Simulation summary

At the LDA level, cubic Pb2ScNbO6 in Fm-3m shows a unit cell volume of 513.0 Å³ and a number of formula units Z of 4.

At the MACE-MPA-0 (machine-learned potential) level, ordered PdTe0.5Se1.5 in P21 shows a cell volume V of 259.3 Å³, a number of atoms in the cell of 12 and a volume per atom of 21.61 Å³.

At the r²SCAN level, Zr2TaAg in Pmmm shows a cell volume V of 81.56 Å³ and a number of formula units Z of 1.

According to PBE, BGaP2 in P-4m2 has a volume of the conventional unit cell (Z = 1) of 63.62 Å³ and a volume per atom of 15.90 Å³.

According to PET-OMAD-S (machine-learned potential), BeTe in F-43m has a cell volume V (8 atoms) of 177.1 Å³.

At the OFR2 level, GaZrCN in R3m shows a volume of the conventional unit cell (hexagonal axes, Z = 3) of 151.7 Å³.

According to LAK, Ca2P2Sr in P-3m1 has a volume of the conventional unit cell of 144.4 Å³, a number of atoms in the cell of 5 and a volume per atom of 28.88 Å³.

According to PET-OMat-S (machine-learned potential), AlN4Sc3 in Pm-3m has a volume of the unit cell of 87.36 Å³, a number of formula units Z of 1 and a volume per atom of 10.92 Å³.